DFT results

Mg<sub>6</sub>InSn<sub>2</sub> in Immm, orthorhombic by r2SCAN -> width of the energy range where the principal components of Re ε differ in sign 0.00 eV, average imaginary part of the interband relative permittivity (800–2500 nm) 33
Sc<sub>2</sub>YGaN<sub>4</sub> in R3m, rhombohedral, using the Sc<sub>2</sub>InGaN<sub>4</sub> cell parameters by HSE06 -> computed VBM–CBM gap 1.44 eV